MACE-MPA-0 (machine-learned potential) run on LiSTl (space group No. 156), sheared by +2.25% between the [0001] and [11̄00] axes finished: elastic strain energy = 0.151 meV atom⁻¹, shear stress = 0.091 GPa